trigonal As2Li3Np [P-3m1] by r²SCAN -> magnetic moment 4.00 μB/formula unit
SmMg16Al12 [I-43m] by r²SCAN (remark: 4f moments left out) -> magnetic moment 0.00 μB/formula unit
hexagonal Au5Sr [P6/mmm] by PBE -> magnetic moment 0.00 μB/formula unit
tetragonal Li2SnTe4Zn [I-42m] by HSE06+D3 -> magnetic moment 0.00 μB/formula unit
trigonal Fe2Ga [P-3m1] by PBEsol -> magnetic moment 4.40 μB/formula unit
orthorhombic CaLu5O18Sc5Si [Pmc2_1] by r²SCAN0 -> magnetic moment 0.00 μB/formula unit
orthorhombic CuNi3O4 [Cmmm] by r²SCAN+U+rVV10 (remark: the magnetic order is undecided) -> magnetic moment 0.00 μB/formula unit
orthorhombic AsHfNi [Pnma] by r²SCAN -> magnetic moment 0.00 μB/formula unit
trigonal AlBaLi4 [P-3m1] by r²SCAN -> magnetic moment 0.28 μB/formula unit
orthorhombic CrN2Sc [Fmmm] by r²SCAN+rVV10 -> magnetic moment 0.00 μB/formula unit
monoclinic FeUZn2 [P2_1/m] by r²SCAN -> magnetic moment 0.00 μB/formula unit
rhombohedral CaFeS6Sc2 [R-3] by mTASK (remark: another spin order may be lower) -> magnetic moment 4.06 μB/formula unit
hexagonal AcCaSi [P6_3/mmc] by r²SCAN -> magnetic moment 0.00 μB/formula unit
TiAl3 [I4/mmm] by r²SCAN -> magnetic moment 0.00 μB/formula unit
tetragonal Rh3Sc2Si5 [P4/mnc] by r²SCAN -> magnetic moment 0.00 μB/formula unit
cubic Al6NbZr [Fm-3m] by r²SCAN -> magnetic moment 0.00 μB/formula unit
orthorhombic HfN4VZr2 [Pmm2] by MS2 (remark: doubtful: the run may have ended in a false, metastable or unconverged electronic or spin state) -> magnetic moment 0.02 μB/formula unit
CeRh2Si [Cmcm] by r²SCAN -> magnetic moment 0.81 μB/formula unit
rhombohedral NaS2Yb [R-3m] by vdW-DF2 -> magnetic moment 0.77 μB/formula unit
hexagonal BaSc6Se9 [P-62m] by r²SCAN -> magnetic moment 0.00 μB/formula unit
rhombohedral CsLuTe2 [R-3m] by r²SCAN+rVV10 -> magnetic moment 0.00 μB/formula unit
cubic AsAuSb [P2_13] by r²SCAN -> magnetic moment 0.00 μB/formula unit
cubic Ca15O16Zn [F-43m] by r²SCAN0 -> magnetic moment 0.00 μB/formula unit
orthorhombic cesium tetrachlorocuprate (Cs2CuCl4) [Pnma] by rev-vdW-DF2 (remark: in its own antiferromagnetic order) -> magnetic moment 0.00 μB/formula unit
orthorhombic GeTe3Tl2 [Pnma] by r²SCAN+rVV10 -> magnetic moment 0.00 μB/formula unit
hexagonal Si5Th3 [P-62m] by PBE -> magnetic moment 0.00 μB/formula unit
rhombohedral Mn3MoO6 [R-3] by LDA+SOC -> magnetic moment 14.77 μB/formula unit
rhombohedral AgF6Ru [R-3] by r²SCAN -> magnetic moment 0.00 μB/formula unit
monoclinic Ga2GeN4Sr [P2_1] by r²SCAN -> magnetic moment 0.00 μB/formula unit
monoclinic F7Na3W [Cm] by r²SCAN+U -> magnetic moment 2.00 μB/formula unit
hexagonal V2Zr [P6_3/mmc] by r²SCAN -> magnetic moment 1.01 μB/formula unit
CrVF5 [C2/c] by r²SCAN+rVV10 -> magnetic moment 0.00 μB/formula unit